At the r2SCAN+rVV10 level, monoclinic C2H10As2N2O4 [C2/c] shows an arsenic 4p occupation number per atom of 1.8, a normalized first moment of the occupied As 4p projected density of states about the VBM of -3.67 eV, an oxygen 2p occupation number per atom of 5.0, a normalized first moment of the occupied O 2p projected density of states about the VBM of -2.96 eV, a nitrogen 2p occupation number per atom of 4.0 and a normalized first moment of the occupied N 2p projected density of states about the VBM of -7.45 eV. According to r2SCAN shifted to the HSE06 gap, tetragonal Mo2AmNaO8 [I-4] has a refractive index extrapolated to infinite wavelength of 2.03, an electronic dielectric constant of 4.13, a n(589 nm) of 2.07, a long-wavelength refractive-index anisotropy of 0.055, a double refraction for 589 nm light of 0.061 and an Abbe no. of 32. In experiments on CaSe (Fm-3m), the zone-centre LO phonon is 220 cm⁻¹. At the GGA-PBEsol level, rock-salt CaSe [Fm-3m] shows an ω_max(Γ) with LO-TO splitting of 260 cm⁻¹ and a longitudinal optical phonon frequency at the Γ point of 260 cm⁻¹. According to r2SCAN+rVV10, As-S-Sb-Se glass (22 at.% S, 16 at.% Sb and 13 at.% Se, balance As) (remark: a learned potential made the glass) has a gravimetric density of 4.485 g/cm3, a Young's modulus of 21.357 GPa, a CN_avg of 2.710, an avg. bond length of 2.492 angstrom and a formation energy per atom (E_form) of -0.012 eV atom⁻¹. According to r²SCAN, cubic Cs3Re4O16P3 [P-43m] has an oxygen 2p occupation number per atom of 4.9 and a normalized first moment of the occupied O 2p projected density of states about the VBM of -6.67 eV. According to r²SCAN, monoclinic V3AgO8 [C2/m] has a band-gap shift per unit pressure of -83.7 meV/GPa, a theoretical dE_g/d ln V of 2.63 eV and an inverse volume compressibility of 31.4 GPa. According to the bands' velocities (r2SCAN, with PBEsol's spin-orbit correction), Zr2Ta2C3 [R-3m] (spin-orbit: if heavy) has a plasma energy ħω_p calculated with r2SCAN, including any SOC shift of 3.71 eV. According to r2SCAN+rVV10, the P2_1/c As2S3 (010)/P4_2/mnm MnF2 (100) interface has an interface separation energy of 0.28 J/m2, a shortest distance across the interface of 2.80 angstrom and a dipole potential step across the interface of -0.50 eV. At the r2SCAN+rVV10 level, Ba3SiO [Pm-3m] shows an intraband plasma frequency of 0.41 eV and an RMS Fermi velocity of 3.26 ×10⁵ m/s. According to HSE06 + SOC, hole carriers in tetragonal WLa3N5 [I4/mcm] has a thermopower S with 1e+18 carriers/cm³ at 300 K of 653 μV/K, a thermopower S with 1e+19 carriers/cm³ at 300 K of 455 μV/K, a thermopower S with 1e+20 carriers/cm³ at 300 K of 266 μV/K and a thermopower S with 1e+21 carriers/cm³ at 300 K of 99 μV/K. At the G0W0 from r2SCAN level, hexagonal ScPo (scandium polonide) [P6_3/mmc] shows an excited-electron lifetime at 2 eV from one-shot GW of 1.2 fs, an inelastic mean free path of electrons at 2 eV from one-shot GW of 0.4 nm, an inelastic mean free path of electrons at 5 eV from one-shot GW of 0.6 nm, a hot-hole lifetime at 2 eV (G0W0) of 13.3 fs and an inelastic scattering length of holes at 2 eV in the G0W0 approximation of 6.7 nm. At the r²SCAN level, MgTiN2 [R-3m] shows a density-of-states mass of conduction electrons of 1.3 m₀, an effective density of states in the conduction band at 300 K of 3.7e+19 per cm³, a splitting between the lowest and second-lowest conduction bands of 2.33 eV, an effective mass (holes) of 0.49 m₀, a hole density-of-states effective mass of 1.0 m₀ and an effective valence band density of states (300 K) of 2.5e+19 per cm³.